First-principles data

formula; symmetry; functional; remark; N(E) within ~0.4 eV of E_F [states/eV per atom]
LuWO4; I4_1/a, no. 88; PBEsol; doubtful: the average over energy may be far from the value at the Fermi level itself, and can even change the other way; 0.638